{"compound": "TaV2N (tantalum vanadium nitride)", "space_group": "C2/m", "method": "PBEsol", "lowest optical phonon frequency at Γ (imaginary shown as negative) [cm⁻¹]": 170.8, "electron-phonon mass enhancement parameter λ": 0.373, "mean free path of electrons at 300 K [nm]": 5.706}
{"compound": "ScSnTe (scandium tin telluride)", "space_group": "P4/nmm", "system": "(001) surface plane", "method": "r2SCAN", "work function Φ [eV]": 5.3}
{"compound": "Ti2Si3C5", "space_group": "Imm2", "system": "neutral C vacancy (next to 1 Si and 3 Ti), 50-atom cell, from the pure elements", "method": "PBEsol", "E_form [eV]": 1.7}
{"compound": "Tl2BiO(BO3)", "space_group": "P-1", "method": "r2SCAN", "magnetic moment [μB per atom]": 0.0}
{"compound": "Y6Al2Bi", "space_group": "Immm", "method": "r2SCAN", "magnetic moment [μB per atom]": 0.0}
{"compound": "Fr3Lu(PO4)2", "space_group": "P-3m1", "system": "Mg on Lu's site", "method": "r2SCAN with HSE06 band edges", "remark": "further charges may be stable", "acceptor ionization energy (0/-1) [eV]": 1.67, "(0/-1) CTL below the CBM [eV]": 4.41}
{"compound": "Ca6In2NF", "space_group": "Fm-3m", "method": "r2SCAN", "mass density [g/cm^3]": 3.46, "decomposition energy (negative if stable) [meV/atom]": -6, "cohesion energy [eV/atom]": 3.52, "density of states at the Fermi level [per eV per atom]": 0.64}
{"compound": "TaGeSb", "space_group": "P4/nmm", "system": "(100) surface plane, thickness t = 11.1 Å", "method": "HISS+SOC", "near-Fermi-level density of states (DOS, window half-width ≈ 0.2 eV) [states/eV per atom]": 0.367}
{"compound": "Ti2WPt", "space_group": "P4/mmm", "method": "r2SCAN", "unscreened plasma energy of the conduction electrons [eV]": 4.93, "unscreened plasma energy (minimum over polarisation directions) [eV]": 3.52, "lowest plasmon energy [eV]": 13.46, "−ε_1/ε_2 at 633 nm": 0.28, "solar absorptance of an opaque sample [%]": 37, "daylight transmission at 10 nm thickness [%]": 18}
{"compound": "SrAgZn2F8", "space_group": "I-4", "method": "r2SCAN", "electron effective mass for density of states calculations [m_0]": 6.5, "effective density of states for electrons at T = 300 K [cm⁻³]": 4.1e+20, "E(next same-spin CB) − E(lowest CB) [eV]": 4.00, "absolute energy difference between the majority- and minority-spin conduction band edges [eV]": 4.01, "m_h* [m_0]": 9.3, "valence band DOS mass [m_0]": 9.9}
{"compound": "TaVC2 (tantalum vanadium carbide)", "space_group": "R-3m", "method": "r2SCAN", "volume per atom [Å³ per atom]": 10}
{"compound": "HfFe4P2 (hafnium iron phosphide)", "space_group": "P4_2/mnm", "method": "r2SCAN", "electric field gradient (EFG) V_zz at hafnium nuclei [×10²¹ V/m²]": 2.24, "η of the EFG at Hf": 0.67, "size of the Hf NMR quadrupolar coupling C_Q [MHz]": 183, "Hf NQR frequency ν_NQR (highest line) [MHz]": 37.3, "electric field gradient (EFG) V_zz at iron nuclei [×10²¹ V/m²]": -2.35, "η of the EFG at Fe": 0.28}
{"compound": "YRhIn4Ga", "space_group": "P4/mmm", "method": "r2SCAN", "shortest Rh–In bond length [Å]": 2.73, "shortest In–Ga bond length [Å]": 3.17, "shortest Y–In bond length [Å]": 3.17}
{"compound": "Co2InSnO6 (cobalt indium tin oxide)", "space_group": "R3", "method": "r2SCAN+U", "Curie temp. [K]": 65, "mean-field ordering temperature [K]": 80, "Curie–Weiss temperature [K]": 80, "energy span of the magnon dispersion [meV]": 27, "spin-wave exchange stiffness D [meV Å²]": 82, "magnetic exchange stiffness (A_ex) [pJ/m]": 0.90}
{"compound": "La4Al2O9 (lanthanum aluminum oxide)", "space_group": "P2_1/c", "system": "(20-1) surface plane, terminated by AlO2 over La4O5, from the bulk band edges", "method": "r2SCAN", "conduction band minimum below the vacuum level [eV]": 0.6}
{"compound": "Bi2Al4O9(100) (Pbam) on Nb2Se9(001) (P-1)", "method": "r2SCAN+rVV10 with HSE06 band edges", "valence band discontinuity ΔE_v (positive if higher in the film) [eV]": -1.06, "conduction band discontinuity ΔE_c (positive if higher in the film) [eV]": 1.31}